With r2SCAN + spin-orbit coupling, we obtain for negative charge carriers (e⁻) in MgBaF₄ (space group Cmc2₁) a Seebeck coefficient at 600 K (doping 1e+18 per cm³) of -504 μV/K, a Seebeck coefficient at 600 K (doping 1e+19 per cm³) of -309 μV/K and a Seebeck coefficient at 600 K (doping 1e+20 per cm³) of -132 μV/K. With SCAN, we obtain for TiBr2 (space group P-3m1) a formation energy of -1.36 eV/atom. Measurements on TiBr2 (P-3m1) find a formation enthalpy of -405.43 kJ/mol (powder, 298 K). With r2SCAN+rVV10, we obtain for tetragonal TiAl (110) on hexagonal Hf₂S (0001) a work of separation of 3.58 J/m², a shortest distance across of 2.80 Å and a contact potential of -0.30 eV. With DFT-r2SCAN, we obtain for NiCoTiGe (space group F-43m) an interband ε2 (0.5 eV) of 38, an interband ε2 (0.75 eV) of 61, an interband ε2 (1 eV) of 43, an interband ε2 (1.25 eV) of 23, an interband ε2 (1.5 eV) of 19 and an interband ε2 (2 eV) of 12. With DFT-r2SCAN, we obtain for Y2Cu2O2SeS (space group P4mm) a strongest infrared line of 381 cm-1, a strongest infrared line's intensity of 2634 km/mol, a total infrared intensity of 5244 km/mol and a highest polar longitudinal frequency of 590 cm-1. Calculations on La₂SeS₂ (space group P-3m1) with DFT-HSE06 yield a theoretical band gap of 2.97 eV. Calculations on Cd₂Hg₂MgSe₅(001) (space group I-4m2) (top layer a half-occupied layer of Hg, then Se and Hg and, on the other side, top layer a half-occupied layer of Hg, then Se and Cd) with r2SCAN+rVV10 yield a mean surface energy of 0.25 J/m² and a mean tensile surface stress averaged over directions of 0.3 N/m. With DFT-HSE06, we obtain for Al on Te's site in YAlTeO6 (space group P-31c) a transition level above valence band (0/-2) of 1.95 eV, a transition level below conduction band (0/-2) of 3.69 eV, a transition level above valence band (-2/-3) of 2.45 eV and a transition level below conduction band (-2/-3) of 3.19 eV.